With r²SCAN, we obtain for cubic Laves phase YPt2 a mean Bader atomic volume of yttrium of 14.7 Å^3 and a mean Bader atomic volume of platinum of 20.6 Å^3.
With r2SCAN+rVV10, we obtain for AgCuReCl6 in P21 a maximum local magnetic moment of 1.71 μB, a magnetic polarization J of 0.00 T and a lowest energy among non-FM spin configurations, referenced to FM of -15 meV per magnetic atom.